Calculated properties

Formula, Symmetry, Theory, Remark, Energy of formation [eV/atom], measured
Pd5Bi2, "C2/m, #12", r²SCAN, -, -0.26, -
Sc6Co2Ni3Pt, "I4mm, #107", PET-OMat-S (machine-learned potential), -, -0.58, -
LiCdI3, "C2/m, #12", rev-vdW-DF2, -, -1.08, -
KNa3Cd4F12, Im-3, r²SCAN, -, -2.66, -
tetragonal YC2, I4/mmm, RPA@r²SCAN, doubtful: it includes the strain energy of another functional's geometry, -0.37, "formation enthalpy -26 kcal/mol, or -0.376 eV/atom (298.15 K)"
spherocobaltite (cobalt carbonate), -, vdW-DF3-opt2, -, -1.22, formation enthalpy -713 kJ/mol (298 K)
kingstonite (Rh3S4), -, r²SCAN, -, -0.62, formation enthalpy -357.73 kJ/mol (298 K)
Co4CuAgAl4, "Pm, #6", MS-B86bl, doubtful: it includes the strain energy of another functional's geometry, -0.09, -
Tl3ICl2, "Immm, #71", r²SCAN+rVV10, -, -1.00, -
PaOs, "Pm-3m, #221", r²SCAN, -, -0.15, -
RbAuS2, "P4/mbm, #127", r²SCAN+rVV10, doubtful: it includes the strain energy of another functional's geometry, -0.75, -
Li4CeSm3S8, R-3m, r²SCAN, -, -2.07, -
YAlAs2, "I41/amd, #141", r²SCAN+rVV10, -, -0.91, -
Pt5Cd, "C2/m, #12", r²SCAN, -, -0.16, -
ZrTe2S, "P21/m, #11", HSE06+D3(BJ), doubtful: it includes the strain energy of another functional's geometry, -1.05, -
La3Ag5Al6, "Pmmn, #59", r²SCAN, -, -0.35, -